{"formula": "LiGaSi2O6", "sg": "C222", "xc": "MACE-MPA-0+D3(BJ) (machine-learned potential)", "remark": "without LO-TO splitting", "highest optical phonon frequency at Γ [cm⁻¹]": 1122}
{"formula": "Sr5Si2N6", "sg": "C2/c", "xc": "r2SCAN", "effective mass of electrons [mₑ]": 0.45}
{"formula": "In5AlSb6", "sg": "P3m1", "xc": "r2SCAN", "lowest ω_opt(Γ) (< 0 if imaginary) [cm⁻¹]": 23.63}
{"formula": "Ag2HgGeTe2Se2", "sg": "Fmm2", "case": "holes", "xc": "r2SCAN with spin–orbit coupling", "remark": "The undoped crystal's own electrons and holes change the coefficient by 10 μV/K or more up to 10¹⁹ per cm³ at 300 K, up to 10²⁰ at 600 K and up to 10²⁰ at 900 K, and the second set's often at heavier doping and lower temperature too. Those values, of which some even have their sign reversed, hang on the overlap, and on giving electrons and holes the same relaxation time. r2SCAN can close a real gap. HSE06 gives these bands a gap of 0.20 eV", "Seebeck coefficient α for a doping density of 1e+18/cm³ at 600 K [uV/K]": -40, "Seebeck coefficient α for a doping density of 1e+19/cm³ at 600 K [uV/K]": 6, "Seebeck coefficient α for a doping density of 1e+20/cm³ at 600 K [uV/K]": 189, "Seebeck coefficient α for a doping density of 1e+21/cm³ at 600 K [uV/K]": 97}
{"formula": "WNbS2Se2", "sg": "P-6m2", "xc": "MS-PBEl", "remark": "doubtful: it includes the strain energy of another functional's geometry", "formation energy per atom [eV per atom]": -0.70}
{"formula": "CaNi4P2", "sg": "R-3m", "xc": "r2SCAN", "Drude plasma frequency [eV]": 4.57, "Fermi velocity v_F (rms) [×10⁵ m/s]": 4.58, "interconnect figure of merit ρλ [×10⁻¹⁶ Ω m²]": 11.9, "lowest Drude plasma frequency [eV]": 1.44, "max. plasma freq. [eV]": 5.50, "figure of merit ρλ along the optimal transport axis [×10⁻¹⁶ Ω m²]": 8.42}
{"formula": "LiDyW2O8", "sg": "P2/c", "xc": "r2SCAN", "remark": "has imaginary modes", "frequency of the highest phonon mode [cm⁻¹]": 934, "highest zone-center longitudinal optical phonon frequency [cm⁻¹]": 934}
{"formula": "NaFeBr3", "sg": "Ama2", "xc": "HSE06", "theoretical energy band gap [eV]": 3.69}
{"formula": "Cs2BaCeO4", "sg": "P2/m", "xc": "r2SCAN", "n(Cs 5p) per atom summed over filled states": 5.9, "occupied Cs 5p band center relative to the valence band maximum [eV]": -8.21, "n(Ba 5p) per atom summed over filled states": 5.9, "occupied Ba 5p band center relative to the valence band maximum [eV]": -10.60, "n(Ce 5d) per atom summed over filled states": 1.5, "occupied Ce 5d band center relative to the valence band maximum [eV]": -1.69}
{"formula": "Pd2GeO6", "sg": "C2/m", "case": "2D slab, 1-layer", "xc": "r2SCAN+D3(BJ)-ATM", "energy of cleavage [J/m²]": 0.29}
{"formula": "KLiPdF6", "sg": "P312", "xc": "r2SCAN", "mean Bader basin volume V_Bader of K [Å3]": 20.1, "mean Bader basin volume V_Bader of Li [Å3]": 3.0, "mean Bader basin volume V_Bader of Pd [Å3]": 10.4, "mean Bader basin volume V_Bader of F [Å3]": 15.5}
{"formula": "VRhCoNi", "sg": "Pmmm", "xc": "MACE-MPA-0 (machine-learned potential)", "V/N [Å³/atom]": 12.2}
{"formula": "GdCl4", "sg": "C2/m", "xc": "r2SCAN+rVV10", "V/N [Å³/atom]": 30.6}
{"formula": "YNiGa", "sg": "Pnma", "xc": "r2SCAN", "V_zz at the Y nucleus [×10²¹ V/m²]": 2.97, "Y quadrupolar asymmetry parameter η_Q": 0.72, "V_zz at the Ni nucleus [×10²¹ V/m²]": 3.85, "Ni quadrupolar asymmetry parameter η_Q": 0.38, "magnitude of e²qQ/h at the Ni site [MHz]": 15.1, "highest NQR transition frequency for Ni [MHz]": 7.72}
{"formula": "Na2NiInO4", "sg": "P2/m", "xc": "r2SCAN+U", "formation energy per atom [eV per atom]": -1.59}
{"formula": "Na3Th(CO3)4", "sg": "R32", "xc": "r2SCAN shifted to the HSE06 gap", "theoretical optical absorption onset relative to E_g [eV]": 0.01, "lowest photon energy with direct absorption coefficient α_dir ≥ 10 μm⁻¹ [eV]": 2.08, "ideal solar conversion efficiency of a 0.5 micron thick PV cell without phonon-assisted absorption [%]": 15.9}